First-principles data

compound; space group; theory; remark; result
Se4 Te3 Y4; C2/m; r2SCAN+SOC; -; "Seebeck coefficient S of the undoped material in its most conductive direction at 900 K -852 μV K⁻¹; undoped Seebeck coefficient along the second-best conducting direction at 900 K 723 μV K⁻¹; intrinsic Seebeck coefficient along the least conductive principal axis at 900 K 493 μV K⁻¹"
As4 Se7 Sn1; P-3m1; HSE06+SOC; -; "intrinsic Seebeck coefficient at 300 K -280 μV K⁻¹; intrinsic Seebeck coefficient at 600 K -157 μV K⁻¹; intrinsic Seebeck coefficient at 900 K -117 μV K⁻¹"
LaTe2; Pma2; HSE06+SOC; -; "intrinsic Seebeck coefficient at 300 K 131 μV K⁻¹; intrinsic Seebeck coefficient at 600 K 106 μV K⁻¹; intrinsic Seebeck coefficient at 900 K 94 μV K⁻¹"
S1 Sc2 Si1; R-3m; r2SCAN+SOC; The undoped crystal's own electrons and holes change the coefficient by 10 μV/K or more up to 10²¹ per cm³ at 300 K, up to 10²¹ at 600 K and up to 10²¹ at 900 K, and the second set's often at heavier doping and lower temperature too. Those values, of which some even have their sign reversed, hang on the overlap, and on giving electrons and holes the same relaxation time. r2SCAN can close a real gap. HSE06 gives these bands no gap; "intrinsic Seebeck coefficient along the a axis at 300 K -2 μV K⁻¹; intrinsic Seebeck coefficient along the a axis at 600 K -6 μV K⁻¹; intrinsic Seebeck coefficient along the a axis at 900 K -8 μV K⁻¹; Seebeck coefficient S_c of the undoped material at 300 K -15 μV K⁻¹; Seebeck coefficient S_c of the undoped material at 600 K -30 μV K⁻¹; Seebeck coefficient S_c of the undoped material at 900 K -44 μV K⁻¹"
Ag1 Au3 S2; R-3m; r2SCAN+SOC; -; "intrinsic Seebeck coefficient along the a axis at 900 K -486 μV K⁻¹; Seebeck coefficient S_c of the undoped material at 900 K -811 μV K⁻¹"
SbAsTeSe2; R3m; HSE06+SOC; -; "intrinsic Seebeck coefficient at 300 K -207 μV K⁻¹; intrinsic Seebeck coefficient at 600 K -66 μV K⁻¹"
silver copper sulfide; Pnma; r2SCAN+SOC; The undoped crystal's own electrons and holes change the coefficient by 10 μV/K or more up to 10¹⁸ per cm³ at 600 K and up to 10¹⁹ at 900 K, and the second set's often at heavier doping and lower temperature too. Those values, of which some even have their sign reversed, hang on the gap, and on giving electrons and holes the same relaxation time. r2SCAN usually makes a gap too narrow; "intrinsic Seebeck coefficient at 300 K 284 μV K⁻¹; intrinsic Seebeck coefficient at 600 K -34 μV K⁻¹; intrinsic Seebeck coefficient at 900 K -74 μV K⁻¹"
Hf3N4; C2/m; HSE06+SOC; -; "Seebeck coefficient S of the undoped material in its most conductive direction at 900 K -569 μV K⁻¹; undoped Seebeck coefficient along the second-best conducting direction at 900 K 162 μV K⁻¹; intrinsic Seebeck coefficient along the least conductive principal axis at 900 K 323 μV K⁻¹"
Mg3Zr2TiN6; C2/m; r2SCAN+SOC; The undoped crystal's own electrons and holes change the coefficient by 10 μV/K or more up to 10¹⁸ per cm³ at 900 K, and the second set's often at heavier doping and lower temperature too. Those values hang on the gap, and on giving electrons and holes the same relaxation time. r2SCAN usually makes a gap too narrow. HSE06 gives these bands a gap of 1.72 eV; "Seebeck coefficient S of the undoped material in its most conductive direction at 600 K -405 μV K⁻¹; Seebeck coefficient S of the undoped material in its most conductive direction at 900 K -278 μV K⁻¹; undoped Seebeck coefficient along the second-best conducting direction at 600 K -291 μV K⁻¹; undoped Seebeck coefficient along the second-best conducting direction at 900 K -208 μV K⁻¹; intrinsic Seebeck coefficient along the least conductive principal axis at 600 K -176 μV K⁻¹; intrinsic Seebeck coefficient along the least conductive principal axis at 900 K -131 μV K⁻¹"
Zn3Al2Te6; R3; r2SCAN+SOC; -; "intrinsic Seebeck coefficient along the a axis at 900 K -464 μV K⁻¹; Seebeck coefficient S_c of the undoped material at 900 K 356 μV K⁻¹"
Ag3 As1 Se4; I-42m; r2SCAN+SOC; The undoped crystal's own electrons and holes change the coefficient by 10 μV/K or more up to 10¹⁹ per cm³ at 300 K, up to 10²⁰ at 600 K and up to 10²⁰ at 900 K, and the second set's often at heavier doping and lower temperature too. Those values, of which some even have their sign reversed, hang on the gap, and on giving electrons and holes the same relaxation time. r2SCAN usually makes a gap too narrow. HSE06 gives these bands a gap of 0.56 eV; "intrinsic Seebeck coefficient at 300 K -64 μV K⁻¹; intrinsic Seebeck coefficient at 600 K -56 μV K⁻¹; intrinsic Seebeck coefficient at 900 K -46 μV K⁻¹"
Ge2 S5 Sb2; P-3m1; r2SCAN+SOC; The undoped crystal's own electrons and holes change the coefficient by 10 μV/K or more up to 10²⁰ per cm³ at 300 K, up to 10²⁰ at 600 K and up to 10²¹ at 900 K, and the second set's often at heavier doping and lower temperature too. Those values, of which some even have their sign reversed, hang on the overlap, and on giving electrons and holes the same relaxation time. r2SCAN can close a real gap. HSE06 gives these bands a gap of 0.07 eV; "intrinsic Seebeck coefficient along the a axis at 300 K -12 μV K⁻¹; intrinsic Seebeck coefficient along the a axis at 600 K -47 μV K⁻¹; intrinsic Seebeck coefficient along the a axis at 900 K -59 μV K⁻¹; Seebeck coefficient S_c of the undoped material at 300 K -39 μV K⁻¹; Seebeck coefficient S_c of the undoped material at 600 K -39 μV K⁻¹"
NiN2Se2; C2/m; HSE06+SOC; -; "Seebeck coefficient S of the undoped material in its most conductive direction at 300 K 82 μV K⁻¹; Seebeck coefficient S of the undoped material in its most conductive direction at 600 K -17 μV K⁻¹; Seebeck coefficient S of the undoped material in its most conductive direction at 900 K -43 μV K⁻¹; undoped Seebeck coefficient along the second-best conducting direction at 600 K -33 μV K⁻¹; undoped Seebeck coefficient along the second-best conducting direction at 900 K -54 μV K⁻¹"
BaPbO3; Imma; r2SCAN+SOC; The undoped crystal's own electrons and holes change the coefficient by 10 μV/K or more up to 10¹⁸ per cm³ at 300 K, up to 10²⁰ at 600 K and up to 10²⁰ at 900 K, and the second set's often at heavier doping and lower temperature too. Those values, of which some even have their sign reversed, hang on the gap, and on giving electrons and holes the same relaxation time. r2SCAN usually makes a gap too narrow. HSE06 gives these bands a gap of 0.49 eV; "intrinsic Seebeck coefficient along the a axis at 300 K 112 μV K⁻¹; intrinsic Seebeck coefficient along the a axis at 600 K 17 μV K⁻¹; intrinsic Seebeck coefficient along the a axis at 900 K -31 μV K⁻¹; intrinsic S_bb(300 K) -400 μV K⁻¹; intrinsic S_bb(600 K) -126 μV K⁻¹; intrinsic S_bb(900 K) -94 μV K⁻¹"
Ca6Ge2O; Fm-3m; HSE06+SOC; -; "intrinsic Seebeck coefficient at 600 K -502 μV K⁻¹; intrinsic Seebeck coefficient at 900 K -353 μV K⁻¹"
CdGeN2; Pna21; r2SCAN+SOC; -; intrinsic Seebeck coefficient at 900 K -655 μV K⁻¹
Se4 Sn5 Te1; C2/m; HSE06+SOC; -; "intrinsic Seebeck coefficient at 300 K -65 μV K⁻¹; intrinsic Seebeck coefficient at 600 K -19 μV K⁻¹; intrinsic Seebeck coefficient at 900 K 2 μV K⁻¹"
Ag2 Se4 Si1 Sr1; I222; HSE06+SOC; -; "intrinsic Seebeck coefficient along the a axis at 600 K -228 μV K⁻¹; intrinsic Seebeck coefficient along the a axis at 900 K -156 μV K⁻¹; intrinsic S_bb(600 K) -55 μV K⁻¹; intrinsic S_bb(900 K) -12 μV K⁻¹; Seebeck coefficient S_c of the undoped material at 600 K -238 μV K⁻¹; Seebeck coefficient S_c of the undoped material at 900 K -162 μV K⁻¹"
anti-Ruddlesden-Popper Ca4Sb2O; I4/mmm; HSE06+SOC; -; "intrinsic Seebeck coefficient along the a axis at 900 K -246 μV K⁻¹; Seebeck coefficient S_c of the undoped material at 900 K 326 μV K⁻¹"
L12 YAl3; Pm-3m; r2SCAN+SOC; The undoped crystal's own electrons and holes change the coefficient by 10 μV/K or more up to 10²¹ per cm³ at 300 K, up to 10²¹ at 600 K and up to 10²¹ at 900 K, and the second set's often at heavier doping and lower temperature too. Those values, of which some even have their sign reversed, hang on the overlap, and on giving electrons and holes the same relaxation time. r2SCAN can close a real gap. HSE06 gives these bands no gap; "intrinsic Seebeck coefficient at 300 K 0 μV K⁻¹; intrinsic Seebeck coefficient at 600 K 0 μV K⁻¹; intrinsic Seebeck coefficient at 900 K -1 μV K⁻¹"
ZnAs2; P21/c; r2SCAN+SOC; The undoped crystal's own electrons and holes change the coefficient by 10 μV/K or more up to 10¹⁸ per cm³ at 600 K and up to 10¹⁹ at 900 K, and the second set's often at heavier doping and lower temperature too. Those values hang on the gap, and on giving electrons and holes the same relaxation time. r2SCAN usually makes a gap too narrow. HSE06 gives these bands a gap of 0.91 eV; "intrinsic Seebeck coefficient along the least conductive principal axis at 300 K -863 μV K⁻¹; intrinsic Seebeck coefficient along the least conductive principal axis at 600 K -452 μV K⁻¹; intrinsic Seebeck coefficient along the least conductive principal axis at 900 K -305 μV K⁻¹"
P2 Pd1 Si3; P1; r2SCAN+SOC; The undoped crystal's own electrons and holes change the coefficient by 10 μV/K or more up to 10¹⁸ per cm³ at 300 K, up to 10¹⁹ at 600 K and up to 10²⁰ at 900 K, and the second set's often at heavier doping and lower temperature too. Those values, of which some even have their sign reversed, hang on the gap, and on giving electrons and holes the same relaxation time. r2SCAN usually makes a gap too narrow. HSE06 gives these bands a gap of 0.35 eV; "intrinsic Seebeck coefficient along the least conductive principal axis at 300 K 143 μV K⁻¹; intrinsic Seebeck coefficient along the least conductive principal axis at 600 K 120 μV K⁻¹; intrinsic Seebeck coefficient along the least conductive principal axis at 900 K 7 μV K⁻¹"
Ge2 La1 Li1; Pnma; HSE06+SOC; -; "intrinsic Seebeck coefficient along the a axis at 300 K -10 μV K⁻¹; intrinsic Seebeck coefficient along the a axis at 600 K -11 μV K⁻¹; intrinsic Seebeck coefficient along the a axis at 900 K -19 μV K⁻¹; intrinsic S_bb(300 K) 11 μV K⁻¹; intrinsic S_bb(600 K) 11 μV K⁻¹; intrinsic S_bb(900 K) 5 μV K⁻¹"
Ag1 As2 La1 Zn1; P3m1; r2SCAN+SOC; The undoped crystal's own electrons and holes change the coefficient by 10 μV/K or more up to 10¹⁸ per cm³ at 600 K and up to 10¹⁹ at 900 K, and the second set's often at heavier doping and lower temperature too. Those values hang on the gap, and on giving electrons and holes the same relaxation time. r2SCAN usually makes a gap too narrow. HSE06 gives these bands a gap of 0.71 eV; "intrinsic Seebeck coefficient along the a axis at 300 K 247 μV K⁻¹; intrinsic Seebeck coefficient along the a axis at 600 K 136 μV K⁻¹; intrinsic Seebeck coefficient along the a axis at 900 K 66 μV K⁻¹; Seebeck coefficient S_c of the undoped material at 300 K -441 μV K⁻¹; Seebeck coefficient S_c of the undoped material at 600 K -194 μV K⁻¹; Seebeck coefficient S_c of the undoped material at 900 K -44 μV K⁻¹"